W2VS5Te (P3m1) by rVV10 => net moment 0.09 μB/atom
AgCrS2 (No. 194) by r2SCAN meta-GGA => field gradient Vzz (Ag) -21.1 ×10²¹ V/m², field gradient's asymmetry (Ag) 0.00, field gradient Vzz (Cr) 1.23 ×10²¹ V/m², field gradient's asymmetry (Cr) 0.00, quadrupole coupling size (Cr) 4.47 MHz, highest NQR line (Cr) 2.24 MHz
Zr2FeCo6 (No. 12) by r2SCAN + spin-orbit coupling => orbital moments (spins along b, Fe) 0.051 μB
C9H6AuClN3PS3 (No. 2) by r2SCAN+rVV10 shifted to the HSE06 gap => refractive index at 589 nm (at 31° from c) 1.89, refractive index at 589 nm (at 27° from a) 1.98, refractive index at 589 nm (at 37° from b) 2.16
BaCaO2 (No. 62) by r2SCAN meta-GGA => strongest infrared line 350 cm-1, strongest infrared line's intensity 463 km/mol, total infrared intensity 2650 km/mol, highest polar longitudinal frequency 506 cm-1
FeCuSb(101) (No. 129), terminated by Cu over Fe by r2SCAN meta-GGA => surface energy 1.19 J/m2
La2MgPdO6 (No. 14) by r2SCAN meta-GGA => mean Bader charge (La) 2.16 e, mean Bader charge (Mg) 1.76 e, mean Bader charge (Pd) 1.47 e, mean Bader charge (O) -1.26 e
Rb7Mn12Sb12 (No. 12), Mössbauer hyperfine parameters of 121Sb by r2SCAN+rVV10 => mean isomer shift against InSb 0.72 mm/s
alpha-MnTe (No. 194) by r2SCAN meta-GGA => bulk modulus 54 GPa; vs experimental value: bulk modulus 54 GPa
amorphous Si33.6Mg2.5O52.4N11.5 by a learned potential => density 2.436 g/cm³, number density 73.221 atoms/nm³, mean coordination of the cations 4.032
MoAl5 (No. 15), Co atom occupying an Al lattice site (CoAl) (next to 9 Al and 3 Mo), 1 in 30 by PET-OMat-S (machine-learned potential) => substitution energy 0.25 eV
BaLaO (No. 129) by r2SCAN, with independent particles => film's extinction coefficient k at 193 nm 0.93, film's refractive index n at 193 nm 1.32